Calculated properties

Within DFT-HSE06, orthorhombic SrNbO$_{3}$ (space group Imma) is found to have a calculated band gap of 0.0 eV.